Computed values

compound & space group & system & theory & remark & result \\
\hline
monoclinic Rh$_{2}$Pd$_{4}$Pt$_{5}$ & #12 & - & DFT-r2SCAN & - & resistivity times mean free path along worst axis 10.1 ×10⁻¹⁶ Ω m²; spin polarisation of current 21 % \\
TiSi$_{2}$(010) [Fddd]/tetragonal Ba$_{2}$Nb$_{5}$O$_{9}$(001) & - & - & r2SCAN+rVV10 & - & work of separation 1.36 J/m²; shortest distance across 2.08 Å; contact potential 1.43 eV \\
VW & Fd-3m & +1.5% biaxial strain in the (111) plane & r2SCAN+SOC & - & volume 14.8 Å³/atom \\
Li4Ta3NbO12 & R3 & - & DFT-r2SCAN & - & bulk modulus 129 GPa \\
hexagonal LaHg$_{3}$ & #194 & - & DFT-r2SCAN & - & electrons per atom (filled shells, La 5d) 2.8; band centre from the Fermi level (filled shells, La 5d) -2.11 eV; electrons per atom (filled shells, La 4f) 0.2; band centre from the Fermi level (filled shells, La 4f) -1.79 eV; electrons per atom (filled shells, Hg 5d) 9.9; band centre from the Fermi level (filled shells, Hg 5d) -7.54 eV \\
half-Heusler LiAlSi & - & - & DFT-r2SCAN & - & relative energy of the ZrBeSi-type form 181 meV per atom \\
monoclinic SrV$_{4}$O$_{8}$ & #12 & - & r2SCAN+U & - & hole mass (along a) 0.92 m_e; hole mass (along b) 3.2 m_e; hole mass (normal to the ab plane) 28 m_e \\
monoclinic GaVO$_{4}$ & #12 & with the lattice vectors of GaNbO$_{4}$ & DFT-PBEsol & doubtful & electron effective mass 2.37 m_e \\
orthorhombic AgMnTe$_{2}$ & #72 & - & DFT-HSE06 & - & computed gap of one spin 2.07 eV \\
orthorhombic Cu$_{2}$CdSnTe$_{2}$S$_{2}$ & #42 & $\mathrm{H_{i}}$ defect, at the allowed chemical potentials that minimize its formation energy & r2SCAN+rVV10 with HSE06 band edges & further charges may be stable & formation energy with Fermi level at valence band top (charge +1) 1.01 eV; formation energy with Fermi level at valence band top (charge -1) 2.25 eV \\
trigonal Sr$_{3}$MgTa$_{2}$O$_{9}$ & #164 & - & DFT-r2SCAN & - & bulk over shear modulus 1.64; longitudinal sound speed 6.42 km/s; transverse sound speed 3.72 km/s; mean sound speed 4.13 km/s; Debye temperature 525 K; minimum lattice thermal conductivity 1.4 W/(m K) \\
tetragonal HfTaW$_{3}$C$_{2}$ & #107 & - & r2SCAN, intrinsic part, bands filled at 300 K & - & spin Hall conductivity in r2SCAN with the spin along its own flow 163 ħ/e S/cm; spin Hall conductivity in r2SCAN -402 ħ/e S/cm \\
tetragonal CsKMgF$_{4}$ & #107 & - & r2SCAN shifted to the HSE06 gap & - & onset of direct absorption at 1 per μm 8.28 eV; computed onset above band gap 0.32 eV; onset of direct absorption at 10 per μm 9.09 eV; direct absorption at 589 nm 0.00 per μm; efficiency of an ideal solar cell 0.5 μm thick by direct absorption 0.0 % \\
orthorhombic Bi$_{3}$BS$_{6}$ & #36 & - & DFT-r2SCAN & - & electrons per atom (filled shells, Bi 6s) 2.0; band centre from the valence band top (filled shells, Bi 6s) -9.97 eV; electrons per atom (filled shells, Bi 6p) 2.1; electrons per atom (filled shells, B 2p) 2.3; electrons per atom (filled shells, S 3p) 4.6; band centre from the valence band top (filled shells, S 3p) -2.35 eV \\
(110) tetragonal Zr$_{2}$ZnIn surface & #123 & 8.6 Å thick film & DFT-r2SCAN & - & surface energy 1.46 J/m2 \\
trigonal La$_{3}$MgIn$_{2}$ & #164 & - & DFT-r2SCAN & - & wavelength (dip in reflectance) 410 nm; reflectance (dip in reflectance) 53 % \\
tetragonal IrPd$_{2}$Al$_{3}$ & #123 & - & DFT-r2SCAN & - & interband ε2 (3 eV) 8.2; interband ε2 (5 eV) 6.4 \\
monoclinic Na$_{2}$CuV$_{2}$O$_{4}$F$_{6}$·2H$_{2}$O & #14 & - & DFT-HSE06 & - & electronic permittivity 2.70; refractive index 1.64; birefringence 0.178; reflectance below the gap 0.059; electronic polarisability 18.8 Å³ per formula unit \\
trigonal ordered Mg$_{0.8}$Cd$_{0.2}$Te & #156 & - & r2SCAN+rVV10 and r2SCAN & - & elastic constant (C11) 57.6 GPa; elastic constant (C12) 32.9 GPa; elastic constant (C13) 27.1 GPa; elastic constant (C33) 64.1 GPa; elastic constant (C44) 10.9 GPa; elastic constant (C14) 0.0 GPa \\
hexagonal TiN & #187 & - & DFT-PBEsol & - & lowest optical phonon at the zone centre (negative if imaginary) 509.8 cm⁻¹ \\
Ni3Nb(PO4)4 & Pm & - & DFT-HSE06 & - & sizes of the largest moments within atomic spheres (Ni) 1.72 μB; sizes of the largest moments within atomic spheres (O) 0.22 μB \\
C24H20Br2O6 & P-1 & - & r2SCAN+rVV10 shifted to the HSE06 gap & - & refractive index at 589 nm (at 37° from c) 1.70; refractive index at 589 nm (at 40° from b) 2.04; refractive index at 589 nm (at 33° from a) 2.17 \\
ordered Hf$_{0.5}$Zr$_{0.5}$O$_{2}$ & #7 & nearest-neighbor $\mathrm{Mg_{Hf}}$–$\mathrm{Mg_{Hf}}$ pair, compositionally ordered alloy & DFT-r2SCAN & the host may rearrange around Mg_Hf–Mg_Hf(-2); Mg_Hf–Mg_Hf(-4) can rearrange into a lower defect; Mg_Hf–Mg_Hf(-4) may not be converged & transition level above valence band (-2/-4) 1.14 eV \\
Y2Mg & Cmcm & - & DFT-r2SCAN & - & reflectance (450 nm) 58 %; reflectance (550 nm) 58 %; reflectance (633 nm) 55 %; reflectance (650 nm) 54 % \\